DFT (r2SCAN) predicts that amorphous Ta–Ni (65 at.% Ta and 35 at.% Ni) (remark: a learned potential made the glass; this method failed its lab check) has a total thermal conductivity at 300 K of 5.16 W/m·K, a κel(300 K) of 4.65 W/m·K and a vibrational contribution to the thermal conductivity at 300 K of 0.51 W/m·K.
DFT (r2SCAN) predicts that amorphous W–N (64 at.% W and 36 at.% N) (remark: a learned potential made the glass; this method failed its lab check) has a total thermal conductivity at 300 K of 3.71 W/m·K, a κel(300 K) of 3.18 W/m·K and a vibrational contribution to the thermal conductivity at 300 K of 0.53 W/m·K.